Computed values

With RPBE, we obtain for the (101) surface plane of orthorhombic zirconium nickel silicide (ZrNiSi) (Pnma) a RPBE molecular adsorption energy of N₂ of -0.74 eV.